Simulation summary

intermetallic Ag4ZnGa2 (space group Immm, No. 71) by r²SCAN (remark: elastically unstable) => elastic stiffness constant C44 30.6 GPa, elastic stiffness constant C55 -16.1 GPa, elastic stiffness constant C66 24.3 GPa
Ba4Cu3Si20 (space group Pm-3n) by r²SCAN => elastic stiffness constant C11 131 GPa, elastic stiffness constant C12 55.2 GPa, elastic stiffness constant C44 49.4 GPa
dehydrated natrolite (Na2Al2Si3O10) (space group C2, No. 5) by r²SCAN => elastic stiffness constant C44 35.1 GPa, elastic stiffness constant C55 41.7 GPa, elastic stiffness constant C66 32.6 GPa, elastic stiffness constant C15 -3.0 GPa, elastic stiffness constant C25 2.9 GPa, elastic stiffness constant C35 1.6 GPa
V4Co5Sb5 (vanadium cobalt antimonide) (space group I-4, No. 82) by r²SCAN => elastic stiffness constant C16 0.6 GPa